DFT results

* Sr2Zn3As2O2 (I4/mmm): r2SCAN energy above hull 0.0 meV/atom, cohesive energy 3.65 eV/atom, density 5.81 g/cm³
* TlLaSnBr6 (P-31c): r²SCAN+rVV10 field gradient Vzz (Tl) 2.60 ×10²¹ V/m², field gradient's asymmetry (Tl) 0.00, field gradient Vzz (La) 1.74 ×10²¹ V/m², field gradient's asymmetry (La) 0.00, quadrupole coupling size (La) 8.68 MHz, highest NQR line (La) 1.86 MHz
* Mg6PtGa2 (P-62m): r2SCAN states at the Fermi level per eV per atom of its element (Pt 5d) 0.15, states at the Fermi level per eV per atom of its element (Ga 4s) 0.042, states at the Fermi level per eV per atom of its element (Ga 4p) 0.68
* Os on top of SiO2: r²SCAN with HSE06 band edges (remark: a learned potential made the glass; doubtful) hole barrier 4.60 eV
* LaRuBN (P4/nmm): HSE06 calculated band gap 0.00 eV
* Ti2Ta2C3 (C2/m): r2SCAN formation energy -0.85 eV per atom
* Gd2HfO5 (Pnma): r2SCAN rms displacement along one axis at 298 K (Gd) 0.066 Å, rms displacement along one axis at 298 K (Hf) 0.058 Å, rms displacement along one axis at 298 K (O) 0.082 Å
* KAlTe2 (I4/mcm): r²SCAN+rVV10 electron mass (in the ab plane) 0.38 m_e, electron mass (along c) 0.32 m_e
* Mn2AsTe (P-6m2): r2SCAN states at Fermi level with spin-orbit coupling 0.41 per eV per atom
* Cs2KOBr (P4/mmm), on the lattice of Cs2KOI: MN12-SX (remark: doubtful: the run may have ended in a false, metastable or unconverged electronic or spin state) calculated smallest direct gap 0.730 eV
* GdCrSeO6 (P-31c): r²SCAN+U electrons per atom (filled shells, Gd 5d) 1.1, band centre from the valence band top (filled shells, Gd 5d) -4.05 eV, electrons per atom (filled shells, Gd 4f) 7.1, band centre from the valence band top (filled shells, Gd 4f) -3.46 eV, electrons per atom (filled shells, Cr 3d) 4.1, band centre from the valence band top (filled shells, Cr 3d) -2.00 eV
* ScGa5N6 (P3m1): PBEsol lowest optical phonon at the zone centre (negative if imaginary) 58.80 cm⁻¹, mean electronic relative permittivity 6.172, mean lattice thermal conductivity at 300 K 87.93 W/(m K), lattice thermal conductivity across the c axis at 300 K 106.8 W/(m K), mean lattice thermal conductivity at 300 K with a single isotope of each element 99.62 W/(m K), long-wavelength refractive index (mean over directions) 2.484
* Tb3Cu3Sb4 (I-43d), oxygen substituting for antimony (OSb), under the most favorable growth conditions for the defect: r²SCAN with HSE06 band edges formation energy with Fermi level in mid gap 3.97 eV
* inverse spinel MgGa2O4 (Imma), cerium substituting for magnesium (CeMg): r²SCAN with HSE06 band edges (remark: further charges may be stable) zero phonon line (hole capture at charge +1) 3.32 eV, relaxation energy (hole capture at charge +1) 0.90 eV, mean phonon energy (hole capture at charge +1) 74 meV, lower bound on the Huang Rhys factor (hole capture at charge +1) 12.2, classical barrier to nonradiative capture (hole capture at charge +1) 1.62 eV, emission peak if radiative (hole capture at charge +1) 2.42 eV
* BeZn2STe2 (P6_3mc), (11-20) plane strained biaxially by -1.5%: PET-OMAD-S (machine-learned potential) lowest optical phonon at the zone centre (negative if imaginary) 27.94 cm⁻¹
* Sr3Zn3In (Cmcm): r2SCAN permittivity at 633 nm (ε1) -10, permittivity at 633 nm (ε2) 13
* LaThN2I (P21/m), at 2 GPa: HISS+SOC calculated smallest direct gap 3.440 eV
* Ca8Ir2Zn (Cm): r2SCAN states at the Fermi level per eV per atom of its element (Ca 3d) 0.42, states at the Fermi level per eV per atom of its element (Ir 5d) 0.18, states at the Fermi level per eV per atom of its element (Zn 3d) 0.004
* Y2CoGaC (P4/mmm): r2SCAN net magnetic moment 0.00 μB per atom
* PbNi2F6 (P-31m): r²SCAN+U energy above hull 16 meV/atom, density 5.72 g/cm³, formation energy with spin-orbit coupling -2.342 eV/atom
* Y5GaN6 (P2/m): LDA volume 13.3 Å³ per atom
* HfCrSi (P-62m): r2SCAN mean Bader charge (Hf) 1.43 e, mean Bader charge (Cr) 0.21 e, mean Bader charge (Si) -1.65 e
* HgCdBe2Se4 (I-4): r²SCAN+rVV10 density 6.10 g/cm³, energy above competing phases 26 meV/atom, cohesive energy 3.26 eV/atom
* MgZrRuRh (F-43m): r2SCAN density of states within about 0.4 eV of the Fermi level 0.521 states/eV per atom
* CrNb2S6 (C2/m): r²SCAN+rVV10 log moment slope with log volume 0.36, hydrostatic bulk modulus 33.2 GPa
* SbTeBr (P3m1): r²SCAN+rVV10 energy above hull 0.0 meV/atom, cohesive energy 2.65 eV/atom, density 5.50 g/cm³, formation energy with spin-orbit coupling -0.383 eV/atom
* CaScMo2O8 (I-4): r²SCAN+U nearest neighbours (Mo–O) 1.78 Å, nearest neighbours (Sc–O) 2.17 Å, nearest neighbours (Ca–O) 2.35 Å
* Ti2GaGe3 (Amm2), (001) plane strained biaxially by +0.8%: PBEsol+DMFT largest lasting moment of a d shell in the paramagnet 0.085 μB, largest instantaneous moment of a d shell 1.639 μB, mass enhancement of the quasiparticles 1.131
* V5Fe3 (P4/mmm): r2SCAN states at the Fermi level 0.74 per eV per atom
* CH5NO2 (Pc), under 1 GPa pressure: HSE06+D3 longest distance from C to its first shell of neighbours 1.103 Å, change in volume -5.045 %
* CaCu2O4 (Pmna), conduction electrons: HSE06 + spin-orbit coupling Seebeck coefficient at 900 K (doping 1e+18 per cm³) -816 μV/K, Seebeck coefficient at 900 K (doping 1e+19 per cm³) -618 μV/K, Seebeck coefficient at 900 K (doping 1e+20 per cm³) -419 μV/K, Seebeck coefficient at 900 K (doping 1e+21 per cm³) -223 μV/K
* Pb2ZrTiO6 (Cm): r2SCAN powder d 7.88 pm/V, largest d with pump and harmonic polarised alike 13.5 pm/V, Miller ratio 0.072 pm/V